First-principles data

| compound | space group | case | theory | remark | result |
|---|---|---|---|---|---|
| YZr5In6 | Immm | - | r2SCAN | - | mean atomic volume 23 Å3/atom |
| AlTa3(PO4)6 | #146 | - | r2SCAN | - | bulk modulus of elasticity 84.7 GPa |
| ordered LiTa0.75Nb0.25O3 | #146 | - | r2SCAN+rVV10 | - | E_form -2.9 eV atom⁻¹ |
| MgHgSe2 | P-4m2 | Hg vacancy | r2SCAN+rVV10 with HSE06 band edges | further charges may be stable | number of unpaired spins in charge state +2 0.00; number of unpaired spins in charge state 0 0.00; number of unpaired spins in charge state -1 1; number of unpaired spins in charge state -2 0.00 |
| LaHfCu | #129 | - | r2SCAN | - | mean atomic volume 23 Å3/atom |
| Li8In | I4/mmm | - | AM05 | - | lowest zone-centre optic mode frequency (negative when imaginary) 130.0 cm⁻¹ |
| GaAl3P3N | Amm2 | - | HSE06 | - | theoretical minimum vertical band gap 0.298 eV; direction-averaged hole mass m_h (harmonic mean) 0.476 m₀ |
| ordered Hf0.5Zr0.5O2 | #7 | Ga substituting for Hf next to W substituting for Hf, ordered arrangement of the alloy atoms | r2SCAN | a level of Ga_Hf–W_Hf may be missing | charge-state transition level (2+/+) referenced to the VBM -0.01 eV; charge-state transition level (+/0) referenced to the VBM 2.72 eV; charge-state transition level (0/-) referenced to the VBM 3.13 eV; charge-state transition level (-/2-) referenced to the VBM 4.08 eV |